Computed values

| formula | space group | system | method | remark | result |
|---|---|---|---|---|---|
| La2(C4O4)(SO4)2·4H2O | P21/c, #14 | - | r2SCAN+rVV10 | - | main component V_zz of the EFG tensor at La 8.28 ×10²¹ V/m²; quadrupole asymmetry parameter for lanthanum 0.22; abs(C_Q) for La 41.2 MHz; highest nuclear quadrupole resonance frequency of lanthanum 8.79 MHz; main component V_zz of the EFG tensor at S 1.46 ×10²¹ V/m²; quadrupole asymmetry parameter for sulfur 0.23 |
| WSiO5 | C2/c, #15 | (001) face, terminated by half a layer of SiO over O, from the bulk band edges | r2SCAN | - | surface IP 9.01 eV |
| ZnLuGaSe2STe | P1, #1 | - | PBEsol+U | - | orientationally averaged effective hole mass (harmonic average) 0.407 m₀ |
| CaCo2As2 | I4/mmm | - | HSE06 | - | net magnetization 0.36 Bohr magnetons per atom |
| La2ScZrPt2 | Ibam, #72 | - | r2SCAN | - | main component V_zz of the EFG tensor at Sc 2.16 ×10²¹ V/m²; quadrupole asymmetry parameter for scandium 0.18 |
| Nb3V3Sb2 | R32 | - | r2SCAN | - | theoretical electronic band gap 0.00 eV |
| Sc4MnRh5 | P4/mmm, #123 | - | r2SCAN | metallic, and in good metals electrons carry most of the heat | ratio of bulk modulus to shear modulus 2.22; longitudinal wave velocity 5.63 km/s; S-wave velocity V_S 2.99 km/s; mean sound velocity v_m 3.34 km/s; θ_Debye 394 K; minimum lattice thermal conductivity κ_min 1.0 W/m-K |
| C4N4Te | P212121, #19 | - | r2SCAN+rVV10 | - | energy above the convex hull 544 meV per atom; cohesive energy 5.31 eV atom⁻¹; density 2.71 g cm⁻³; DFT+SOC formation energy 0.526 eV atom⁻¹ |
| Te2SO7 | Pmn21, #31 | (110) face, terminated by 2 O over O | r2SCAN+rVV10 | - | E_CBM − E_SS (lowest unoccupied surface state) 0.25 eV; mean of the two principal surface stresses (tension positive) 0.2 N/m |
| Pb2HfO4 | P42/mbc, #135 | - | r2SCAN | - | formation enthalpy -2.34 eV atom⁻¹ |
| Sr2Pd4ZnSi3 | P-4m2 | - | r2SCAN | - | formation enthalpy -0.73 eV atom⁻¹ |
| SrCa2PbTe4 | P2/m | - | GLLB-SC | doubtful | electron effective mass 0.29 m₀ |
| Ti2V4Au3C3 | C2/c, #15 | - | r2SCAN | - | average Bader volume per Ti atom 9.0 Å3; average Bader volume per V atom 9.3 Å3; average Bader volume per Au atom 21.6 Å3; average Bader volume per C atom 11.4 Å3 |
| glassy lanthanum-aluminum-oxygen (20 at.% La, 20 at.% Al and 60 at.% O) | - | N in an interstitial position (N_i) | HSE06 | this method failed its lab check; a learned potential made the glass | standard deviation over sites of the 0/-3 transition level above the valence band edge 0.21 eV |
| LiLuNiSn | F-43m | - | r2SCAN | - | volume 16.5 Å³/atom |
| Fe2CoSi | Pmmm, #47 | - | r2SCAN with spin–orbit coupling | - | Co orbital moment for magnetization along the b axis 0.047 μB; orbital moment of Co for c-axis magnetisation 0.030 μB |